Calculated properties

CuMo2O7 in P2/c | r²SCAN+U | ΔE_hull 58 meV atom⁻¹ | volumetric mass density 4.00 g/cm^3
AlLiO10Si4 in P2/c | r2SCAN | ΔE_hull 4 meV atom⁻¹ | atomization energy per atom 6.29 eV/atom | volumetric mass density 2.38 g/cm^3 [measured: density = 2.4 g/cm³ (petalite, specific gravity)]
Al4CaO7 in C2/c | r2SCAN | ΔE_hull 52 meV atom⁻¹ | atomization energy per atom 6.30 eV/atom | volumetric mass density 2.91 g/cm^3 [measured: density = 2.91 g/cm³ (monoclinic)]
Ag2HgSiSe4 in I-42m | r²SCAN+rVV10 | ΔE_hull 29 meV atom⁻¹ | atomization energy per atom 3.13 eV/atom | volumetric mass density 6.21 g/cm^3 | heat of formation with spin-orbit effects included -0.288 eV/atom
Mg5MnO6 in C2/m | r²SCAN+U | ΔE_hull 16 meV atom⁻¹ | volumetric mass density 3.92 g/cm^3
Cr2Mn3O24P6Sn in P1 | r²SCAN+U | ΔE_hull 95 meV atom⁻¹ | volumetric mass density 3.68 g/cm^3 | heat of formation with spin-orbit effects included -2.290 eV/atom
Na3CuO3 in P42/mnm | r2SCAN | ΔE_hull 17 meV atom⁻¹ | atomization energy per atom 3.52 eV/atom | volumetric mass density 3.26 g/cm^3
ordered Hg0.2Cd0.8Te in R3m | r²SCAN+rVV10 | ΔE_hull 2 meV atom⁻¹ | atomization energy per atom 2.30 eV/atom | volumetric mass density 6.18 g/cm^3 | heat of formation with spin-orbit effects included -0.441 eV/atom
BiOS2Sb in P4/nmm | r²SCAN+rVV10 | ΔE_hull 29 meV atom⁻¹ | atomization energy per atom 3.60 eV/atom | volumetric mass density 6.57 g/cm^3 | heat of formation with spin-orbit effects included -0.640 eV/atom
perovskite O3PrRu | r2SCAN (remark: 4f levels left out) | ΔE_hull 49 meV atom⁻¹ | volumetric mass density 7.75 g/cm^3 | total mag. moment w/o 4f contribution 0.00 μB per formula unit
Cl18K2Nb6Sr in R-3 | r2SCAN | ΔE_hull 0.0 meV atom⁻¹ | atomization energy per atom 4.25 eV/atom | volumetric mass density 3.39 g/cm^3
NpRbTe3Zn in Cmcm | r²SCAN+rVV10 | ΔE_hull 4 meV atom⁻¹ | atomization energy per atom 3.62 eV/atom | volumetric mass density 6.08 g/cm^3 | heat of formation with spin-orbit effects included -1.055 eV/atom
BaBr4KLi in P2_1/m | r²SCAN+rVV10 | ΔE_hull 38 meV atom⁻¹ | atomization energy per atom 3.65 eV/atom | volumetric mass density 3.81 g/cm^3
Ca2F9PbRb3 in P-3m1 | r2SCAN | ΔE_hull 28 meV atom⁻¹ | atomization energy per atom 4.50 eV/atom | volumetric mass density 4.16 g/cm^3 | heat of formation with spin-orbit effects included -3.331 eV/atom
BiNbO6Zr in P-31c | r2SCAN | ΔE_hull 77 meV atom⁻¹ | atomization energy per atom 6.20 eV/atom | volumetric mass density 6.54 g/cm^3 | heat of formation with spin-orbit effects included -2.646 eV/atom
AuI3K4 in Cmmm | r²SCAN+rVV10 | ΔE_hull 41 meV atom⁻¹ | atomization energy per atom 2.78 eV/atom | volumetric mass density 3.69 g/cm^3 | heat of formation with spin-orbit effects included -1.269 eV/atom
CaGeN2 in Pna2_1 | r2SCAN | ΔE_hull 16 meV atom⁻¹ | atomization energy per atom 4.68 eV/atom | volumetric mass density 4.31 g/cm^3
Cs2I2ORb2 in I4/mmm | r²SCAN+rVV10 | ΔE_hull 0.0 meV atom⁻¹ | atomization energy per atom 2.82 eV/atom | volumetric mass density 4.01 g/cm^3 | heat of formation with spin-orbit effects included -1.536 eV/atom
AsGa in P4_2/mnm | r²SCAN+rVV10 | ΔE_hull 94 meV atom⁻¹ | atomization energy per atom 3.39 eV/atom | volumetric mass density 5.06 g/cm^3 [measured: AsGa (F-43m): cohesive energy = 3.26 eV per atom (bulk 3D crystal), density = 5.3165 g/cm³ (300 K)]
AlCaH5 in P2_1/c | r2SCAN | ΔE_hull 0.0 meV atom⁻¹ | atomization energy per atom 2.85 eV/atom | volumetric mass density 1.73 g/cm^3
C7H10N6O8 in C2/c | r²SCAN+rVV10 | ΔE_hull 73 meV atom⁻¹ | atomization energy per atom 4.86 eV/atom | volumetric mass density 1.88 g/cm^3
As2InLi3O8 in C2/m | r2SCAN | ΔE_hull 25 meV atom⁻¹ | atomization energy per atom 4.40 eV/atom | volumetric mass density 4.44 g/cm^3
Br8CsH2Sb in P-1 | r²SCAN+rVV10 | ΔE_hull 36 meV atom⁻¹ | atomization energy per atom 2.35 eV/atom | volumetric mass density 3.84 g/cm^3 | heat of formation with spin-orbit effects included -0.675 eV/atom
HgSnTe4Tl2 in I-42m | r²SCAN+rVV10 | ΔE_hull 0.0 meV atom⁻¹ | atomization energy per atom 2.66 eV/atom | volumetric mass density 7.90 g/cm^3 | heat of formation with spin-orbit effects included -0.262 eV/atom